LiBaScS3 (space group Cmcm) by r2SCAN meta-GGA → electron effective mass along a 0.35 m0, electron effective mass along b 0.80 m0, conduction-band effective mass along c 1.0 m0
AgCrRh₂ (space group P4/mmm) by r2SCAN meta-GGA (remark: doubtful: a missing or small moment may come from starting with too little spin, or none) → B0 198 GPa
InPS₄ (space group P-42c) by r2SCAN+rVV10 → formation enthalpy -0.43 eV atom⁻¹
In2BrCl (space group Pmc21) by r2SCAN+rVV10 → formation enthalpy -0.86 eV atom⁻¹
Ca₄Pd₂Pt (space group R-3m) by r2SCAN meta-GGA → R at λ = 450 nm 53 %, R at λ = 550 nm 60 %, R at λ = 633 nm 58 %, R at λ = 650 nm 57 %
La₂PdAg (space group P2₁/m) by r2SCAN meta-GGA → color coordinate L* 74, a* coordinate in CIELAB color space 2, CIELAB yellow-blue coordinate b* 5, chroma C* 5
TlH₅P₂O₈ (space group C2/c) by r2SCAN meta-GGA → computed minimum direct band gap 5.77 eV, computed electronic band gap Eg with SOC included 5.32 eV
Ca2Co3O8 (space group P63mc) by HSE06 hybrid DFT → computed band-gap energy 2.15 eV
MgZr₂Au₂ (space group P4/mbm) by r2SCAN meta-GGA → density of states at the Fermi level 0.62 per eV per atom
Al₂Se₅ (space group I4/m), +1% strain applied along the [100] axis by rMGGAC → computed band-gap energy 2.21 eV
Rb₂TlUTe₄ (space group P2/m) by r2SCAN+rVV10 → size of the spin moment per uranium atom with spin-orbit interaction included 1.84 μB
stibioclaudetite (SbAsO3) (space group P21/c), N on O's site, site 4e at 0.35 0.64 0.45 by r2SCAN+rVV10 with HSE06 band edges (remark: further charges may be stable) → transition level (3+/+) above Ev 0.46 eV, transition level (3+/+) below Ec 4.04 eV, donor level (+/0) below Ec 3.92 eV, acceptor level (0/-) above Ev 1.30 eV, acceptor level (0/-) below Ec 3.20 eV
CdTiTeO₆ (space group P312) by DFT-LDA → volume 11.8 Å^3/atom
primitive tetragonal YRh₄B₄ by r2SCAN meta-GGA → interband contribution to ε2 at 0.5 eV 50, interband contribution to ε2 at 0.75 eV 39, interband contribution to ε2 at 1 eV 24, interband contribution to ε2 at 1.25 eV 27, interband contribution to ε2 at 1.5 eV 27, interband contribution to ε2 at 2 eV 19
PbCd₂HfO₆ (space group R3) by r2SCAN meta-GGA → distance to the convex hull 39 meV/atom, cohesive energy 4.76 eV atom⁻¹, ρ 8.87 g/cm^3, heat of formation with spin-orbit effects included -1.897 eV atom⁻¹
Na₂YIrO₆ (space group P2₁/c) by r2SCAN meta-GGA → EFG tensor eigenvalue Vzz for Na -0.68 ×10²¹ V/m², η of the EFG at Na 0.08, magnitude of CQ(Na) 1.70 MHz, highest ν_NQR(Na) 0.850 MHz, EFG tensor eigenvalue Vzz for Y 1.93 ×10²¹ V/m², η of the EFG at Y 0.68
1T-platinum(IV) sulfide (space group P-3m1), at 3 GPa by HSE06+D3(BJ) (remark: doubtful: the gap is so narrow that the bands may be crossed or inverted) → computed band-gap energy 0.11 eV [lab value: PtS2 (P-3m1) at ambient pressure: band gap = 0.95 eV]
NiPt₁₂O₁₆ (space group P-1) by r2SCAN+U → free-carrier plasma frequency 3.10 eV, root-mean-square Fermi velocity 3.50 ×10⁵ m/s, product of resistivity and mean free path 22.4 ×10⁻¹⁶ Ω m², minimum plasma frequency 2.46 eV, largest principal plasma frequency 3.48 eV, best-axis ρλ 18.3 ×10⁻¹⁶ Ω m²
AgPtIn3 (space group P2/m) by mBEEF (remark: doubtful: it includes the strain energy of another functional's geometry) → formation enthalpy -0.29 eV atom⁻¹
Cu₅Zn₂Al₂ (space group C2/m) by r2SCAN meta-GGA → magnitude of CQ(Al) 2.71 MHz, highest ν_NQR(Al) 0.811 MHz
half-Heusler ZrIrAs (space group F-43m) by HSE12s → volume 18.7 Å^3/atom
Ta₃W₁₂Mo (space group C2/m), Bi dopant on a W site (site 5 of 6), substituted fraction x = 1/36 by r2SCAN+D3(BJ)+SOC (remark: doubtful: it includes the strain energy of another functional's geometry) → ΔE_sub 3.33 eV
YCu2Ni2In (space group Imm2), 1 + 1 superlattice by r2SCAN meta-GGA → average nearest-neighbor distance around Cu (CN = 6) 2.500 Å
Cu₂MgSiSeS₃ (space group Cm), P dopant on a Si site by r2SCAN with HSE06 band edges → 0–0 transition energy for hole capture starting from charge state 0 1.56 eV, lattice relaxation energy for hole capture by the 0 charge state 0.39 eV, mean phonon energy of the q → q + 1 hole-capture transition with q = 0 31 meV, lower bound on the Huang–Rhys factor S for hole capture in charge state 0 12.4, classical barrier height Eb for nonradiative h⁺ capture at q = 0 0.90 eV, peak photon energy emitted if hole capture by the 0 charge state is radiative 1.18 eV
Sr₄Y₄Mn₂Fe₃Zr₃O₂₄ (space group Cc) by HSE06 hybrid DFT → computed band-gap energy 2.10 eV
Ba₂CaSrTaNbO₉ (space group P3m1) by N12 (remark: doubtful: it includes the strain energy of another functional's geometry) → formation enthalpy -2.84 eV atom⁻¹
ML MoSSe (Se side down) in contact with Mg (10-10) by r2SCAN+rVV10 → Wad (unrelaxed) 0.547 J m-2, out-of-plane spacing between the 2D layer and the electrode 2.65 Å, contact work function 3.734 eV, vacuum level change (sheet-covered minus bare surface) 1.215 eV
LuCuO3 (space group Pnma) by r2SCAN meta-GGA → root-mean-square displacement of Lu along one axis at 0 K 0.030 Å, root-mean-square displacement of Cu along one axis at 0 K 0.036 Å, root-mean-square displacement of O along one axis at 0 K 0.053 Å
Ba₂LaVO₆ (space group Fm-3m) by r2SCAN meta-GGA → V 3d orbital occupancy per atom 2.8, barycentre of the filled part of the V 3d band referenced to the valence band edge Ev -3.32 eV, O 2p orbital occupancy per atom 5.0, barycentre of the filled part of the O 2p band referenced to the valence band edge Ev -1.75 eV
In₂AlBi₃ (space group I-4m2) by r2SCAN+rVV10 → elastic shear modulus 19 GPa, Young's modulus 50 GPa
Te₂Se (space group Pnnm) by r2SCAN+rVV10 shifted to the HSE06 gap → static refractive index n(0) 4.65, electronic part of the relative permittivity (εel) 21.6, real part of the complex refractive index at 589 nm 3.82, double refraction at long wavelengths 1.965, optical anisotropy Δn (589 nm) 1.135, photon energy hν at the 1 per micron onset of direct absorption 1.07 eV
ScMg₃Pd₁₂ (space group P4/mmm) by r2SCAN meta-GGA → Bader volume averaged over Sc sites 9.8 Å3, Bader volume averaged over Mg sites 5.4 Å3, Bader volume averaged over Pd sites 18.3 Å3